DFT results

Calculations on NbPd2Pt4 (C2/m) with DFT (r2SCAN) yield a bare conduction-electron plasma energy E_p of 3.64 eV, a lowest of the three principal unscreened plasma energies of 3.06 eV, a negative of the ratio of the real to the imaginary part of the permittivity at 633 nm of 0.07, a solar energy absorption of an opaque layer of 33 %, a daylight transmittance of a 10 nm film of 12 % and a bandwidth of hyperbolic dispersion of 0.00 eV.
With DFT (r2SCAN), we obtain for intermetallic BaMgAu2Ga2 (P-3m1) (remark: metallic, and in good metals electrons carry most of the heat) an electronic heat conductivity λ_e at room temperature by the Wiedemann–Franz–Lorenz law of 36 W/(m·K), a B/G of 2.16, a v_l of 3.57 km/s, a speed of sound (transverse waves) of 1.91 km/s, a mean sound speed of 2.14 km/s, a Debye temperature θ_D of 224 K and a minimum lattice thermal conductivity κ_min of 0.51 W/(m·K).
Calculations on the (110) surface of Ca5Pt3 (I4/mcm) (ending in half a plane of Ca over Pt) with DFT (r2SCAN) yield a work function φ of 2.73 eV.
Calculations on intermetallic V2Pd13 (P-1) with DFT (r2SCAN) yield a density of states at the Fermi level of 0.88 per eV per atom.
With r2SCAN+U, we obtain for GaTiF6 (P-1) a modulus of rigidity (G) of 33 GPa and a tensile modulus of 72 GPa.
With DFT (r2SCAN), we obtain for Y3Cu8Zn (R3m) a modulus of rigidity (G) of 33.3 GPa, a tensile modulus of 89.8 GPa, a Poisson coefficient of 0.35, a ρ_calc of 7.38 g/cm^3, an incompressibility K of 99.5 GPa and an elastic anisotropy index Aᵁ of 0.07.
Calculations on AsNb3O24P6 (R3) with DFT (r2SCAN) yield a V/N of 14.2 Å^3/atom.
With DD-RSH-CAM, we obtain for an oxygen self-interstitial (O_{i}) in αII-O5PV a transition level ε(+/2+) measured from the VBM of 1.50 eV and a transition level ε(+/2+) measured down from the CBM of 3.24 eV.
With DFT (r2SCAN), we obtain for intermetallic Mg2IrPt (Fm-3m) a modulus of rigidity (G) of 76.8 GPa, a tensile modulus of 197 GPa, a Poisson coefficient of 0.28, a ρ_calc of 12.1 g/cm^3, an incompressibility K of 150 GPa and an elastic anisotropy index Aᵁ of 0.67.
With DFT (PBEsol), we obtain for cesium strontium phosphide (CsSrP) (P4/nmm) a V/N of 37.5 Å^3/atom.
With PBEsol+U, we obtain for MnO8SbSn2 (Cmmm) a DOS within ~0.4 eV of E_F of 0.035 states/eV per atom, a spin polarisation near the Fermi level of 99.50 % and a maximum atom-resolved spin moment of 3.856 Bohr magnetons.
With TASK, we obtain for potassium thallium tantalum selenide (K2TlTaSe4) (I-42m) (-1.2% biaxial strain in the (001) plane) a calculated VBM–CBM gap of 3.06 eV.